DFT results

DFT (r2SCAN) gives the (001) surface of TcAs4 (space group Cc) (remark: may be polar) an E_surf of 0.73 J/m2.

r2SCAN+rVV10 gives orthorhombic palladium diselenide (0 0 1) (top layer Se, then Pd) an E_surf of 0.23 J/m2.

DFT (r2SCAN) gives ErMgTl (21-31) (space group P-62m) an E_surf of 1.13 J/m2.

r2SCAN+rVV10 predicts that Ba2CuO3 (0 0 1) (space group Immm) has an E_surf of 0.61 J/m2.

DFT-PBEsol gives TaNiP (0 1 0) (space group Pnma) (thickness t = 5.3 Å) an E_surf of 2.53 J/m2.

r2SCAN+rVV10 predicts that Sn4S5 (3 0 1) (space group I4/m) has an E_surf of 0.29 J/m2.

DFT (r2SCAN) predicts that Mg2IrCu3 (01-12) (space group R-3m) has an E_surf of 1.56 J/m2.

DFT-PBEsol gives the (010) surface of Sc4N2Se3 (space group C2/m) (7.3 Å film) an E_surf of 1.12 J/m2.

DFT (r2SCAN) predicts that the (001) surface of Tm3Ir (space group Pnma) (ending in 2 Tm over Tm) has an E_surf of 1.35 J/m2.

DFT (r2SCAN) predicts that the (10-10) surface of Fe4SiAs3 (space group P63/mmc) has an E_surf of 0.78 J/m2.

DFT (r2SCAN) predicts that Nb5ZnSb2 (0 0 1) (space group I4/mcm) has an E_surf of 1.75 J/m2.

DFT (r2SCAN) predicts that lead hafnium oxide (02-21) (space group R3c) has an E_surf of 1.15 J/m2.